Calculated properties

Formula & Symmetry & Case & Functional & Result \\
\hline
Ba$_5$Ca$_7$ & Pmm2 & - & DFT-r2SCAN & interstitial electron count per f.u. 0.30 \\
YBO2Se & Cmc21 & O vacancy, site 4a at 0 0.03 0.08, in the growth that favours it most & r²SCAN with HSE06 band edges & formation energy at the VBM for charge state 0 1.40 eV; formation energy at the VBM for charge state -1 4.49 eV; formation energy at the VBM for charge state -2 8.50 eV \\